crystal & space group & functional & volume of the unit cell [Å³] & number of atoms in the cell & volume per atom [Å³] \\
\hline
ordered Cd$_{0.25}$Hg$_{0.75}$S & #42 & HSE06 & 830.8 & 32 & 25.96 \\